DFT results

Pu2Pt [Pnma]; LDA; magnetic moment: 11.41 μB per formula unit
WOF6 [Cm]; r2SCAN+U+rVV10; magnetic moment: 0.00 μB per formula unit
Pd6FeAl2 [Fmmm]; PBEsol+SOC (remark: another spin order may be lower); magnetic moment: 3.75 μB per formula unit
Rb2PuHfTe4 [P2/m]; r2SCAN+rVV10; magnetic moment: 0.00 μB per formula unit